First-principles data

orthorhombic CdRu2P [Cmcm] by PBEsol+DMFT → Sommerfeld constant 10.108 mJ/(mol K²)
tetragonal AgZn2InTe4 [I-42m] by a learned potential, harmonic, at constant volume, without any electrons' part, on a structure that the potential relaxed and DFT didn't → MLIP harmonic C_V(298 K) 192.8 J/(mol K)
tetragonal Nb5MoRu2 [I4/mmm] by r2SCAN meta-GGA → energy above the convex hull 3 meV per atom, cohesive energy (E_coh) 6.56 eV atom⁻¹, N(E_F) 0.56 per eV per atom, Sommerfeld parameter γ from the bare DOS at E_F 10.48 mJ/(mol K²), mass per unit volume 9.63 g/cm^3
tetragonal CeBiPuO2 [I4mm] by r2SCAN meta-GGA → energy above the convex hull 0.0 meV per atom, cohesive energy (E_coh) 5.77 eV atom⁻¹, N(E_F) 0.89 per eV per atom, Sommerfeld parameter γ from the bare DOS at E_F 10.50 mJ/(mol K²), mass per unit volume 9.74 g/cm^3, formation energy with SOC -2.740 eV atom⁻¹
Ti6ZnC [R-3] by r2SCAN meta-GGA → energy above the convex hull 100 meV per atom, cohesive energy (E_coh) 4.91 eV atom⁻¹, N(E_F) 0.86 per eV per atom, Sommerfeld parameter γ from the bare DOS at E_F 16.24 mJ/(mol K²), mass per unit volume 4.87 g/cm^3
PrFeGe3 [I4mm] by PBEsol+DMFT → Sommerfeld constant 6.075 mJ/(mol K²)
La8As3Se4 [C2/m] by r2SCAN+rVV10 → energy above the convex hull 48 meV per atom, cohesive energy (E_coh) 5.53 eV atom⁻¹, N(E_F) 0.45 per eV per atom, Sommerfeld parameter γ from the bare DOS at E_F 16.1 mJ/(mol K²), mass per unit volume 6.06 g/cm^3
monoclinic NaAg2IrCl8 [P2/m] by r2SCAN+rVV10 → energy above the convex hull 21 meV per atom, cohesive energy (E_coh) 3.03 eV atom⁻¹, N(E_F) 0.54 per eV per atom, Sommerfeld parameter γ from the bare DOS at E_F 15.2 mJ/(mol K²), mass per unit volume 4.31 g/cm^3, formation energy with SOC -0.905 eV atom⁻¹
ZrMoV4 [F-43m] by PBEsol+DMFT → Sommerfeld constant 30.444 mJ/(mol K²)
orthorhombic GeO2 [Fddd] by r2SCAN meta-GGA → directionally averaged linear coefficient of thermal expansion (CTE) at 300 K 4.187 10⁻⁶/K, heat-capacity-weighted average of the mode Grüneisen parameters at 300 K 0.913, C_p(300 K) 51.48 J/(mol K), standard entropy at 298.15 K 42.66 J/(mol K); vs lab value: GeO2 (amorphous): linear thermal expansion coefficient 7 10⁻⁶/K; GeO2 (phase not stated): heat capacity 52.11 J/(mol K) (298.15 K), standard entropy 55 J/(mol K) (298 K); GeO2 (rutile, P42/mnm): Grüneisen parameter 1.166 (293 K, thermal, from Hill average bulk modulus, ultrasonic pulse)
Mg6Co2Ag [P-3m1] by PBEsol+DMFT → Sommerfeld constant 29.898 mJ/(mol K²)
orthorhombic CaMnN2 [Pnma] by r2SCAN meta-GGA → energy above the convex hull 104 meV per atom, cohesive energy (E_coh) 4.50 eV atom⁻¹, N(E_F) 0.28 per eV per atom, Sommerfeld parameter γ from the bare DOS at E_F 2.64 mJ/(mol K²), mass per unit volume 4.02 g/cm^3
Y3CSe [C2/c] by r2SCAN meta-GGA → energy above the convex hull 54 meV per atom, cohesive energy (E_coh) 5.58 eV atom⁻¹, N(E_F) 0.40 per eV per atom, Sommerfeld parameter γ from the bare DOS at E_F 4.65 mJ/(mol K²), mass per unit volume 5.00 g/cm^3
tetragonal LaRu2SiAs (100) [I4mm], 8.4 Å thick by PBEsol+DMFT → Sommerfeld constant 4.885 mJ/(mol K²)
tetragonal PdTl2 (101) [I4/mcm], 6.5 Å thick by PBEsol+DMFT → Sommerfeld constant 2.688 mJ/(mol K²)
SrIn2I8 [C2/m] by r2SCAN+rVV10, harmonic, at constant volume → r²SCAN-calculated harmonic lattice heat capacity C_v at 298 K 270 J/(mol K)